Computed values

- BiSrBaSbO6 (F-43m): r2SCAN meta-GGA theoretical SOC-corrected minimum direct gap 3.18 eV
- Ru(10-11)/HfSiO4(110) interface: r2SCAN+rVV10 with HSE06 band edges (remark: this method failed a lab check: a barrier's change between two metals on one substrate) barrier height ΦBn 2.74 eV, barrier height ΦBp 4.55 eV
- intermetallic TbAgSn (P63mc): r2SCAN meta-GGA (remark: 4f moments left out) net magnetic moment μ 0.00 μB per atom
- Sn3SbAs2 (Fmm2): r2SCAN+rVV10 shortest Sn–As bond length 2.70 Å, shortest Sn–Sb bond length 2.87 Å
- Ni2Ba2Sb2N (C2/m): r2SCAN meta-GGA net magnetic moment μ 0.05 μB per atom
- Sr4OCl6 (P63mc): r2SCAN+rVV10 me* 0.41 m_e
- LuNbO4(22-1) deposited on Ca2PI(0001): r2SCAN+rVV10 with HSE06 band edges VBO (LuNbO4 relative to Ca2PI) -2.87 eV, CBO (LuNbO4 relative to Ca2PI) 0.01 eV
- Mg3CuAu2 (Cmmm): r2SCAN meta-GGA plasma frequency 7.90 eV, rms band velocity at the Fermi level 12.2 ×10⁵ m/s, ρ0 × λ 9.93 ×10⁻¹⁶ Ω m², smallest principal plasma frequency 7.72 eV, maximum plasma frequency 8.04 eV, product of resistivity and electron mean free path along the most favourable axis 9.67 ×10⁻¹⁶ Ω m²